Task: estimate the r2SCAN+rVV10 result for Cs2CaCdBr6 (space group P-3m1).
Answer: electron density-of-states effective mass 0.50 m₀, conduction-band effective DOS at room temperature 9e+18 cm⁻³, energy separation between the two lowest conduction bands 1.61 eV, effective hole mass 2.3 m₀, hole density-of-states effective mass 11 m₀ and N_V (300 K) 9.1e+20 cm⁻³

Task: estimate the r2SCAN+rVV10 result for Tl2InTaCl8 (space group P2/m).
Answer: electron density-of-states effective mass 1.9 m₀, conduction-band effective DOS at room temperature 6.5e+19 cm⁻³, energy separation between the two lowest conduction bands 0.00 eV, effective hole mass 0.63 m₀, hole density-of-states effective mass 2.1 m₀ and N_V (300 K) 7.6e+19 cm⁻³

Q: What does r2SCAN+U give for BaV2F7 (space group P21/c)?
A: The electron density-of-states effective mass is 17 m₀, the conduction-band effective DOS at room temperature is 1.8e+21 cm⁻³, the spacing of the two lowest conduction bands in the spin channel of the CBM is 0.00 eV, the opposite-spin CB edge relative to the overall CB minimum is 2.07 eV, the effective hole mass is 17 m₀ and the hole density-of-states effective mass is 8.2 m₀.

Task: estimate the DFT (r2SCAN) result for PaTeClO6 (space group Imma).
Answer: electron density-of-states effective mass 1.6 m₀, conduction-band effective DOS at room temperature 4.9e+19 cm⁻³, energy separation between the two lowest conduction bands 0.52 eV, effective hole mass 4.7 m₀, hole density-of-states effective mass 8.2 m₀ and N_V (300 K) 5.9e+20 cm⁻³